First-principles data

r²SCAN+U gives Gd2Ni2O5 (P-1) (remark: the magnetic order is undecided) a magnetic moment of 0.33 μB/atom.
r2SCAN predicts that Fe5Zn (Cmmm) has a magnetisation of 2.12 T and a spin polarisation at Fermi level of -34 %.
r²SCAN+rVV10 predicts that PmLuSe3 (Cmcm, #63) has an electron density of states mass of 0.61 m_e, an effective density of conduction states at 300 K of 1.2e+19 per cm³, a distance to the next conduction band of 0.74 eV, a hole mass of 0.59 m_e, a hole density of states mass of 0.71 m_e and an effective density of valence states at 300 K of 1.5e+19 per cm³.
r2SCAN gives Na3Ca(BO3)2 (P-3m1) a Curie temperature of 50 K, a mean field temperature of 169 K and a Curie Weiss temperature of 169 K.
r2SCAN gives EuSi6 (Cmcm, #63) a magnetisation of 0.63 T and a spin polarisation at Fermi level of 26 %.
r²SCAN + SOC predicts that p-type carriers in CaPdSeO6 (P312, #149) has a Seebeck coefficient at 900 K (doping 1e+18 per cm³) of 849 μV/K, a Seebeck coefficient at 900 K (doping 1e+19 per cm³) of 651 μV/K, a Seebeck coefficient at 900 K (doping 1e+20 per cm³) of 453 μV/K and a Seebeck coefficient at 900 K (doping 1e+21 per cm³) of 256 μV/K.
r2SCAN predicts that Ca2MgRuO6 (C2/m, #12) has a magnetic moment of 0.20 μB/atom.
r2SCAN predicts that Pt7InSn2Bi2 (I4/mmm) has a nearest neighbours (Pt–Sn) of 2.62 Å, a nearest neighbours (Pt–In) of 2.80 Å and a nearest neighbours (Pt–Bi) of 2.81 Å.
HSE06 + SOC predicts that p-type carriers in ordered In0.5Ga0.5N (Pmc21, #26) has a Seebeck coefficient at 300 K (doping 1e+18 per cm³) of 502 μV/K, a Seebeck coefficient at 300 K (doping 1e+19 per cm³) of 308 μV/K, a Seebeck coefficient at 300 K (doping 1e+20 per cm³) of 142 μV/K and a Seebeck coefficient at 300 K (doping 1e+21 per cm³) of 73 μV/K.
PBEsol predicts that HgMn6S7 (I-4m2, #119) has a volume of 21.5 Å³/atom.
HSE06 predicts that SnC2O4 (C2/c) has a calculated band gap of 3.83 eV.
r²SCAN with HSE06 band edges gives Pd_Ca in Ca2PdO4 (Pbam, #55) (remark: further charges may be stable) an emission width at 300 K (hole capture at charge 0) of 0.41 eV.